Simulation summary

Crystal  Symmetry  System  Theory  Remark  Result
SrTiGeO5  P21/c  holes  r2SCAN with spin–orbit coupling  -  maximum S²σ/τ at room temperature 18 ×10¹⁰ W/(m K² s); maximum S²σ/τ at 600 K 26 ×10¹⁰ W/(m K² s); maximum S²σ/τ at 900 K 27 ×10¹⁰ W/(m K² s)
hexagonal Ba<sub>3</sub>Mn<sub>2</sub>ScO<sub>9</sub> (barium manganese scandium oxide)  P6<sub>3</sub>/mmc, no. 194  -  r2SCAN+U  -  magnetization 0.41 T; spin polarisation at the Fermi level -70 %
ZrCu2Ga3  Cmmm  -  r2SCAN  -  electric field gradient (EFG) V<sub>zz</sub> at zirconium nuclei -2.54 ×10²¹ V/m²; zirconium electric field gradient (EFG) asymmetry parameter 0.43; magnitude of the Zr quadrupole coupling constant 10.8 MHz; highest Zr NQR frequency 3.14 MHz; electric field gradient (EFG) V<sub>zz</sub> at copper nuclei 2.44 ×10²¹ V/m²; copper electric field gradient (EFG) asymmetry parameter 0.02
monoclinic C<sub>10</sub>H<sub>13</sub>N<sub>3</sub>O<sub>3</sub>  P2<sub>1</sub>, no. 4  -  r2SCAN+rVV10  -  per-atom electron population of the occupied N(2p) states 2.9; barycentre of the filled part of the N 2p band referenced to the valence band edge E<sub>v</sub> -6.37 eV
rutile TiO<sub>2</sub>  P4<sub>2</sub>/mnm, no. 136  P<sub>i</sub> center, growth conditions giving the lowest defect formation energy  r2SCAN with HSE06 band edges  further charges may be stable  defect formation energy at the valence band maximum (q = +5) -12.98 eV; defect formation energy at the valence band maximum (q = +4) -9.82 eV
monoclinic TlPaTiO<sub>5</sub> (thallium protactinium titanium oxide)  C2/c, no. 15  -  r2SCAN  -  formation energy per atom -3.06 eV atom⁻¹
monoclinic Ta<sub>2</sub>O<sub>5</sub> (tantalum oxide)  Cm, no. 8  -  r2SCAN  signs depend on the cell's orientation  SHG tensor component d<sub>33</sub> 2.73 pm/V; SHG tensor component d<sub>31</sub> 1.21 pm/V; SHG tensor component d<sub>11</sub> 1.18 pm/V; SHG tensor component d<sub>32</sub> 0.76 pm/V; SHG tensor component d<sub>13</sub> -0.08 pm/V; SHG tensor component d<sub>12</sub> 0.01 pm/V
tolbachite (CuCl<sub>2</sub>)  -  T/K = 300  r2SCAN+rVV10  -  median group velocity v<sub>g</sub> of the heat carriers in the direction of maximum thermal conductivity 4.0 km/s; median relaxation time τ of the heat carriers in the direction of maximum thermal conductivity 5.0 ps
cubic ordered Ba<sub>0.5</sub>Sr<sub>0.5</sub>Al<sub>2</sub>  F-43m, no. 216  -  r2SCAN  -  reflectance trough wavelength 400 nm; R<sub>min</sub> at the reflectivity dip 52 %
orthorhombic HfPS  Immm, no. 71  -  HSE06  -  calculated bandgap energy 0.00 eV
orthorhombic SrY<sub>2</sub>S<sub>3</sub> (strontium yttrium sulfide)  Immm, no. 71  -  HSE06  -  calculated bandgap energy 0.00 eV
rhombohedral Fr<sub>2</sub>LiGa<sub>3</sub>F<sub>12</sub> (francium lithium gallium fluoride)  R-3m, no. 166  -  r2SCAN  -  V/N 15.0 Å3/atom